DFT results

Q: What does r2SCAN give for Sc2ZrCuO [P4/mmm]?
A: The mean imaginary dielectric constant ε₂ due to interband transitions at wavelengths of 800 to 2500 nm is 24.

Task: estimate the r2SCAN result for Ta5Nb4Fe [P4/mmm].
Answer: ρλ product along the least favorable axis 20.5 ×10⁻¹⁶ Ω m²

Task: estimate the HSE06 result for monoclinic Zn$_2$CdHgS$_3$Se [Pm] (-1.2% biaxial strain in the (001) plane).
Answer: volume 23.2 Å^3/atom

Q: What does r2SCAN give for farringtonite (Mg$_3$(PO$_4$)$_2$)?
A: The highest polar LO phonon frequency is 1192 cm⁻¹.

Q: What does HSE06 give for orthorhombic Ba$_3$VS$_5$ [Pnma]?
A: The max. abs. magnetic moment per V atom (within atomic spheres) is 0.87 Bohr magnetons.

Task: estimate the HSE06 result for the zirconium-hafnium pair (ZrAl–HfAl) in α-Al$_2$O$_3$ [R$\bar{3}$c].
Answer: trap level E$_t$ − E$_v$ (2+/+) 5.11 eV, trap depth E$_c$ − E$_t$ (2+/+) 3.00 eV, trap level E$_t$ − E$_v$ (+/0) 5.84 eV, trap depth E$_c$ − E$_t$ (+/0) 2.27 eV, trap level E$_t$ − E$_v$ (0/-) 6.77 eV and trap depth E$_c$ − E$_t$ (0/-) 1.34 eV

Q: What does PBEsol give for Fe5RuPd4 [Cmmm] (-3% biaxial strain in the (100) plane)?
A: The net magnetic moment μ is 1.46 μB/atom.

Q: What does PBEsol give for ScCu3In2O6 [P-3m1]?
A: The minimum optical phonon frequency ω$_{min}$ at the Γ point (imaginary modes negative) is 30.50 cm⁻¹.

Q: What does r2SCAN give for hexagonal Y$_3$CuGa$_3$Si$_2$ [P$\bar{6}$2m]?
A: The 4p orbital population per Ga atom (occupied states) is 2.2, the occupied Ga 4p band center relative to the Fermi level is -3.50 eV, the 3p orbital population per Si atom (occupied states) is 2.9 and the occupied Si 3p band center relative to the Fermi level is -2.96 eV.

Task: estimate the r2SCAN result for triclinic Y$_3$Fe$_4$Al$_2$ [P$\bar{1}$].
Answer: highest magnetic moment on any atom 2.70 Bohr magnetons, net magnetization 0.00 T, absolute value of the spin polarization at E$_F$ 0.00 % and energetic preference for ferromagnetism over the lowest-lying alternative ordering -51 meV per magnetic atom

Task: estimate the r2SCAN result for monoclinic CaPb$_2$As$_2$O$_6$ [C2/m].
Answer: electron effective mass at 10° from the c axis 0.38 m_e, electron m* (∥ b) 0.66 m_e and m$_e$* at 10° from the (100) plane normal 1.3 m_e

Q: What does HSE06 give for a chlorine-for-oxygen substitution (ClO) in tetragonal SrTiO$_3$ [P4mm] (site 1b at 0.5 0.5 0.02) (remark: By its imaginary polar vibration the perfect crystal would distort at 0 K, and these numbers are for the undistorted form)?
A: The trap level E$_t$ − E$_v$ (+/0) is 3.36 eV and the trap depth E$_c$ − E$_t$ (+/0) is 0.00 eV.